First-principles data

Compound & Symmetry & Functional & Total magnetic moment per formula unit [μB] \\
\hline
ScCrB$_2$O$_6$ & R$\bar{3}$, #148 & DFT-r2SCAN & 3.0 \\